Computed values

1. TlYHgF6 (space group P312): r2SCAN meta-GGA EFG asymmetry parameter η at the Tl site 0.00, principal component of the electric field gradient at the yttrium site 5.37 ×10²¹ V/m², EFG asymmetry parameter η at the Y site 0.00, principal component of the electric field gradient at the fluorine site 5.25 ×10²¹ V/m², EFG asymmetry parameter η at the F site 0.48
2. MnRhIr2 (space group No. 123): r2SCAN meta-GGA EFG asymmetry parameter η at the Mn site 0.94, absolute value of eQV_zz/h at the manganese nucleus 9.52 MHz, position of the highest-frequency peak in the manganese NQR spectrum 2.54 MHz, EFG asymmetry parameter η at the Rh site 0.04
3. HfAuSi (space group No. 63): r2SCAN meta-GGA EFG asymmetry parameter η at the Hf site 0.76, absolute value of eQV_zz/h at the hafnium nucleus 434 MHz, position of the highest-frequency peak in the hafnium NQR spectrum 87.2 MHz, principal component of the electric field gradient at the silicon site -1.96 ×10²¹ V/m²
4. Ca12MgCu6 (space group No. 204): r2SCAN meta-GGA EFG asymmetry parameter η at the Cu site 0.22, absolute value of eQV_zz/h at the copper nucleus 17.6 MHz, position of the highest-frequency peak in the copper NQR spectrum 8.89 MHz
5. Nb2BSb (space group No. 194): r2SCAN meta-GGA EFG asymmetry parameter η at the Sb site 0.00, absolute value of eQV_zz/h at the antimony nucleus 204 MHz, position of the highest-frequency peak in the antimony NQR spectrum 61.1 MHz
6. PdPt2AgB (space group No. 123): r2SCAN meta-GGA EFG asymmetry parameter η at the Pd site 0.00, principal component of the electric field gradient at the silver site -1.76 ×10²¹ V/m², EFG asymmetry parameter η at the Ag site 0.00
7. Hf2TiAu (space group P4/mmm): r2SCAN meta-GGA EFG asymmetry parameter η at the Hf site 0.00, principal component of the electric field gradient at the titanium site 1.06 ×10²¹ V/m², EFG asymmetry parameter η at the Ti site 0.00
8. CH2ClHgN5 (space group P21/c): r2SCAN+rVV10 EFG asymmetry parameter η at the C site 0.61, principal component of the electric field gradient at the chlorine site -4.50 ×10²¹ V/m², EFG asymmetry parameter η at the Cl site 0.77, absolute value of eQV_zz/h at the chlorine nucleus 8.89 MHz, position of the highest-frequency peak in the chlorine NQR spectrum 4.86 MHz